DFT results

According to DFT (r2SCAN), Y$_3$MgSc$_3$Se$_8$ [#166] has an unscreened Drude plasma energy of 3.96 eV, a lowest bare plasma energy over all polarisations of 3.79 eV, a ħω of the lowest plasmon of 17.57 eV, a solar absorptance of an opaque sample of 60 %, a luminous transmittance of a 10 nm thick film of 88 % and a bandwidth of hyperbolic dispersion of 0.00 eV. According to DFT (r2SCAN), Ag$_4$AuZn$_3$ [#25] has an unscreened Drude plasma energy of 7.73 eV, a lowest bare plasma energy over all polarisations of 7.20 eV, a plasmonic FOM (−Re ε/Im ε) at 633 nm of 2.1, a solar absorptance of an opaque sample of 19 %, a luminous transmittance of a 10 nm thick film of 37 % and a bandwidth of hyperbolic dispersion of 0.00 eV. According to DFT (r2SCAN), LuRe$_2$ [#194] has an unscreened Drude plasma energy of 4.23 eV, a lowest bare plasma energy over all polarisations of 3.98 eV, a ħω of the lowest plasmon of 20.88 eV, a plasmonic FOM (−Re ε/Im ε) at 633 nm of 0.13, a solar absorptance of an opaque sample of 37 % and a luminous transmittance of a 10 nm thick film of 17 %. At the DFT (r2SCAN) level, LaAg$_4$Ga$_8$ [#139] shows an unscreened Drude plasma energy of 4.82 eV, a lowest bare plasma energy over all polarisations of 4.42 eV, a ħω of the lowest plasmon of 12.65 eV, a plasmonic FOM (−Re ε/Im ε) at 633 nm of 0.70, a solar absorptance of an opaque sample of 26 % and a luminous transmittance of a 10 nm thick film of 16 %. According to DFT (r2SCAN), Ca5InGa2 [I4/mcm] has an unscreened Drude plasma energy of 2.27 eV, a lowest bare plasma energy over all polarisations of 2.12 eV, a ħω of the lowest plasmon of 10.88 eV, a plasmonic FOM (−Re ε/Im ε) at 633 nm of 0.23, a solar absorptance of an opaque sample of 44 % and a luminous transmittance of a 10 nm thick film of 29 %. According to DFT (r2SCAN), RhIr2InB [P4/mmm] has an unscreened Drude plasma energy of 3.68 eV, a lowest bare plasma energy over all polarisations of 3.57 eV, a ħω of the lowest plasmon of 18.70 eV, a solar absorptance of an opaque sample of 47 %, a luminous transmittance of a 10 nm thick film of 17 % and a bandwidth of hyperbolic dispersion of 0.00 eV. According to r2SCAN+rVV10, La$_5$IrS$_4$ [#87] has an unscreened Drude plasma energy of 2.36 eV, a lowest bare plasma energy over all polarisations of 2.17 eV, a ħω of the lowest plasmon of 11.57 eV, a solar absorptance of an opaque sample of 60 %, a luminous transmittance of a 10 nm thick film of 69 % and a bandwidth of hyperbolic dispersion of 0.00 eV. At the DFT (r2SCAN) level, Ni$_5$Al$_6$ [#71] shows an unscreened Drude plasma energy of 5.06 eV, a lowest bare plasma energy over all polarisations of 4.41 eV, a ħω of the lowest plasmon of 17.97 eV, a plasmonic FOM (−Re ε/Im ε) at 633 nm of 0.19, a solar absorptance of an opaque sample of 38 % and a luminous transmittance of a 10 nm thick film of 41 %. According to DFT (r2SCAN), Ti4Ga2CO [P-3m1] has an unscreened Drude plasma energy of 2.71 eV, a lowest bare plasma energy over all polarisations of 1.49 eV, a ħω of the lowest plasmon of 15.84 eV, a plasmonic FOM (−Re ε/Im ε) at 633 nm of 0.07, a solar absorptance of an opaque sample of 44 % and a luminous transmittance of a 10 nm thick film of 25 %. According to DFT (r2SCAN), ZrRh$_4$Zn$_3$ [#166] has an unscreened Drude plasma energy of 4.58 eV, a lowest bare plasma energy over all polarisations of 4.18 eV, a ħω of the lowest plasmon of 14.51 eV, a solar absorptance of an opaque sample of 44 %, a luminous transmittance of a 10 nm thick film of 24 % and a bandwidth of hyperbolic dispersion of 0.00 eV. At the DFT (r2SCAN) level, Hf$_3$Pd$_2$Si$_3$ [#63] shows an unscreened Drude plasma energy of 3.29 eV, a lowest bare plasma energy over all polarisations of 2.69 eV, a ħω of the lowest plasmon of 18.40 eV, a solar absorptance of an opaque sample of 48 %, a luminous transmittance of a 10 nm thick film of 24 % and a bandwidth of hyperbolic dispersion of 0.00 eV. At the DFT (r2SCAN) level, YAuZn [Pnma] shows an unscreened Drude plasma energy of 4.05 eV, a lowest bare plasma energy over all polarisations of 3.34 eV, a ħω of the lowest plasmon of 7.18 eV, a plasmonic FOM (−Re ε/Im ε) at 633 nm of 0.71, a solar absorptance of an opaque sample of 36 % and a luminous transmittance of a 10 nm thick film of 38 %. According to DFT (r2SCAN), MgPd$_6$Cu$_2$ [#164] has an unscreened Drude plasma energy of 4.16 eV, a lowest bare plasma energy over all polarisations of 3.68 eV, a ħω of the lowest plasmon of 7.31 eV, a plasmonic FOM (−Re ε/Im ε) at 633 nm of 0.58, a solar absorptance of an opaque sample of 34 % and a luminous transmittance of a 10 nm thick film of 28 %. At the DFT (r2SCAN) level, Sr$_2$Rh$_5$B$_4$ [#69] shows an unscreened Drude plasma energy of 3.28 eV, a lowest bare plasma energy over all polarisations of 3.07 eV, a ħω of the lowest plasmon of 12.97 eV, a plasmonic FOM (−Re ε/Im ε) at 633 nm of 0.01, a solar absorptance of an opaque sample of 49 % and a luminous transmittance of a 10 nm thick film of 30 %. At the DFT (r2SCAN) level, Ca2AuIn [P4/mmm] shows an unscreened Drude plasma energy of 5.64 eV, a lowest bare plasma energy over all polarisations of 4.84 eV, a ħω of the lowest plasmon of 10.67 eV, a plasmonic FOM (−Re ε/Im ε) at 633 nm of 1.2, a solar absorptance of an opaque sample of 30 % and a luminous transmittance of a 10 nm thick film of 49 %. At the r2SCAN+rVV10 level, SrZnBi2 [Pnma] shows an unscreened Drude plasma energy of 1.65 eV, a lowest bare plasma energy over all polarisations of 0.68 eV, a ħω of the lowest plasmon of 11.91 eV, a solar absorptance of an opaque sample of 48 %, a luminous transmittance of a 10 nm thick film of 26 % and a bandwidth of hyperbolic dispersion of 0.11 eV.